DFT results

| Formula | Symmetry | System | Method | Third- to second-order force ratio F$_3$/F$_2$ in percent at classical thermal displacements | 4ph percentage of the scattering rate of heat-carrying modes | Percentage of lattice thermal conductivity from wave-like tunnelling |
|---|---|---|---|---|---|---|
| Sr$_5$P$_4$ | #64 | at a temperature of 600 K | r²SCAN+rVV10 | 27 | 9 | 21 |